Computed values

crystal, space group, method, result
UAg3I2F6, C2/m, r2SCAN+U, conventional cell volume (Z = 2) 534.5 Å³; volume per atom 22.27 Å³
Bi2IrRhTi2, P-4m2, r2SCAN+D4, conventional cell volume (6 atoms) 121.1 Å³
Ni4CaSrAs4, C2/m, SevenNet-0 (machine-learned potential), conventional cell volume 344.8 Å³; number of atoms in the cell 20
HfSm3Tl3S8, R-3m, r2SCAN+rVV10, "conventional cell volume (hexagonal axes, Z = 3) 1239 Å³"
defect chalcopyrite Al2ZnTe4, -, r²SCAN, conventional cell volume (14 atoms) 434.8 Å³
PbCdAs2, P-4m2, GGA-PBE, conventional cell volume (Z = 1) 124.7 Å³
Ba2SeTe, P4/mmm, r²SCAN, conventional cell volume (4 atoms) 162.1 Å³
NaZnAs, P-6m2, r²SCAN, conventional cell volume (Z = 1) 67.41 Å³; volume per atom 22.47 Å³